DFT results

tetragonal Y₂BiO₂(101)/ε-Ni₃N(10-11) interface, lattice match 3; r2SCAN+rVV10; work of separation 2.21 J m⁻²; shortest interatomic distance across the interface 1.90 Å; contact potential difference -0.989 eV
orthorhombic Ni₂Si(001)/half-Heusler LiAlGe(110) interface; r2SCAN+rVV10 (remark: this method failed a lab check: work of separation); work of separation 2.33 J m⁻²